r2SCAN gives Al5As3Se3 (Pmm2) an average volume per atom of 24.1 Å^3/atom.

r2SCAN+rVV10 predicts that AgCu2AsTe4 (#121) has an ε′(633 nm) of 11 and an imaginary dielectric function ε2(633 nm) of 14.

r2SCAN+U+rVV10 predicts that MnPuCl5 (#15) has an electron band mass of 15.00 m0.

r2SCAN gives a random alloy of Gd0.25La1.75Sn2O7 (Fd-3m) an average Gd–O nearest-neighbor distance of 2.49 Å and an average La–O nearest-neighbor distance of 2.55 Å.

r2SCAN gives MnCoNiGe (F-43m) a Mn-3d N(EF) per eV per Mn atom of 0.18, a Co-3d N(EF) per eV per Co atom of 0.15, a Ni-3d N(EF) per eV per Ni atom of 0.27, a Ge-4s N(EF) per eV per Ge atom of 0.044 and a Ge-4p N(EF) per eV per Ge atom of 0.21.

r2SCAN predicts that BiPdO3 (#11) has an energy separation ΔE to the next valence band of 0.06 eV.

r2SCAN gives magnesium tantalate (#60) (at 600 kelvin) a lattice thermal conductivity κL of an individual 100 nm crystallite along the a axis of 2.2 W/m-K, a κL ∥ b (within one 100 nm grain) of 2.4 W/m-K and a lattice thermal conductivity along the c axis within a single 100 nm grain of 3.7 W/m-K.

r2SCAN gives Sc4PdTe (#11) an average volume per atom of 22.0 Å^3/atom.